WC run on ordered Ba₀.₅Sr₀.₅ (Cmmm) finished: minimum optical phonon frequency ω_min at the Γ point (imaginary modes negative) = 51.53 cm⁻¹
DFT (PBEsol) run on SrZnInGa₂ (Imm2) finished: minimum optical phonon frequency ω_min at the Γ point (imaginary modes negative) = 68.04 cm⁻¹, e-ph coupling constant = 0.379, electronic mean free path at T = 300 K = 10.92 nm
DFT (PBEsol) run on Ga₅AlP₄Sb₂ (Pmm2), -1.5% isotropic strain within the (001) plane finished: minimum optical phonon frequency ω_min at the Γ point (imaginary modes negative) = 45.85 cm⁻¹
SevenNet-0 (machine-learned potential) run on NiCu₂ (C2/m), at the lattice parameters of PtCu₂ finished: minimum optical phonon frequency ω_min at the Γ point (imaginary modes negative) = 66.45 cm⁻¹
PET-OMAD-S (machine-learned potential) run on ordered Hf₀.₅Ti₁.₅Ge (I4mm) finished: minimum optical phonon frequency ω_min at the Γ point (imaginary modes negative) = 107.6 cm⁻¹
r2SCAN+D3(BJ) run on BaSr4N2Se2 (C2/m), on the lattice of BaSr4N2S2 finished: minimum optical phonon frequency ω_min at the Γ point (imaginary modes negative) = 36.66 cm⁻¹
MACE-MPA-0+D3(BJ) (machine-learned potential) run on Zn₆SeTe₅ (R3) finished: minimum optical phonon frequency ω_min at the Γ point (imaginary modes negative) = 38.51 cm⁻¹
MACE-MPA-0 (machine-learned potential) run on SbSnPS₆ (R3) finished: minimum optical phonon frequency ω_min at the Γ point (imaginary modes negative) = 58.42 cm⁻¹
BLYP run on CsMg₄Sb₃ (P4/mmm), external pressure of 2 GPa finished: minimum optical phonon frequency ω_min at the Γ point (imaginary modes negative) = 42.05 cm⁻¹
DFT (r2SCAN) run on CdAl₂Te₄ (P4̄2m) finished: minimum optical phonon frequency ω_min at the Γ point (imaginary modes negative) = 52.63 cm⁻¹, average lattice thermal conductivity at 300 K = 5.361 W/mK, basal-plane (⊥ c) lattice thermal conductivity at T = 300 K = 6.388 W/mK, c-axis lattice thermal conductivity at 300 K = 3.308 W/mK, isotropic average of the lattice thermal conductivity tensor at 300 K in the absence of isotopic disorder = 5.502 W/mK
DFT (PBEsol) run on NiAg₂In (I4/mmm) finished: minimum optical phonon frequency ω_min at the Γ point (imaginary modes negative) = 92.00 cm⁻¹
hybrid DFT (HSE06) run on Cs₂NaHgF₆ (Fm3̄m), external pressure of 4 GPa finished: minimum optical phonon frequency ω_min at the Γ point (imaginary modes negative) = -495.2 cm⁻¹
PET-OMat-S (machine-learned potential) run on MgTi2C (R3m) finished: minimum optical phonon frequency ω_min at the Γ point (imaginary modes negative) = 113.2 cm⁻¹
DFT (PBEsol) run on ZrMn₂O₆ (P3̄1m) (remark: not the ground state) finished: minimum optical phonon frequency ω_min at the Γ point (imaginary modes negative) = 192.8 cm⁻¹
DFT (r2SCAN) run on Ba₂Cu₃S₅ (Cmmm), +1% isotropic strain within the (001) plane finished: minimum optical phonon frequency ω_min at the Γ point (imaginary modes negative) = 34.92 cm⁻¹
hybrid DFT (HSE06) run on K2CdGeCl6 (R3) finished: minimum optical phonon frequency ω_min at the Γ point (imaginary modes negative) = 26.25 cm⁻¹
DFT (r2SCAN) run on cubic Laves phase TiCo₂ finished: minimum optical phonon frequency ω_min at the Γ point (imaginary modes negative) = 16.74 cm⁻¹
DFT (PBEsol) run on ordered In₀.₅Ga₀.₅BN₂ (Amm2), +2.4% strain applied along the [010] axis finished: minimum optical phonon frequency ω_min at the Γ point (imaginary modes negative) = 110.2 cm⁻¹, average high-frequency dielectric constant = 6.420, directionally averaged long-wavelength refractive index = 2.534
DFT (PBEsol) run on Na₃YO₃ (Pm3̄m) finished: minimum optical phonon frequency ω_min at the Γ point (imaginary modes negative) = 140.7 cm⁻¹, average high-frequency dielectric constant = 3.602, average lattice thermal conductivity at 300 K = 11.55 W/mK, isotropic average of the lattice thermal conductivity tensor at 300 K in the absence of isotopic disorder = 11.55 W/mK, directionally averaged long-wavelength refractive index = 1.898, linear birefringence (e-ray index minus o-ray index) = 0.000
hybrid DFT (HSE06) run on ScRuNiGa (F4̄3m) finished: minimum optical phonon frequency ω_min at the Γ point (imaginary modes negative) = 192.5 cm⁻¹
SevenNet-0 (machine-learned potential) run on In₃N₂P (P3m1), [112̄0] axis strained by +3%, remaining dimensions unchanged finished: minimum optical phonon frequency ω_min at the Γ point (imaginary modes negative) = 23.47 cm⁻¹
DFT (PBEsol) run on CaZnGa₂ (Cmcm) finished: minimum optical phonon frequency ω_min at the Γ point (imaginary modes negative) = 79.90 cm⁻¹, e-ph coupling constant = 0.478, electronic mean free path at T = 300 K = 7.109 nm
PET-MAD-S 1.6+D3(BJ) (machine-learned potential) run on ordered Mg₀.₂₅Cd₀.₅Zn₀.₂₅S (Pmm2) finished: minimum optical phonon frequency ω_min at the Γ point (imaginary modes negative) = 49.30 cm⁻¹, average lattice thermal conductivity at 300 K = 9.324 W/mK, isotropic average of the lattice thermal conductivity tensor at 300 K in the absence of isotopic disorder = 9.683 W/mK
DFT (r2SCAN) run on Mg₂LaHgP₃ (P6₃/mmc) finished: minimum optical phonon frequency ω_min at the Γ point (imaginary modes negative) = 23.10 cm⁻¹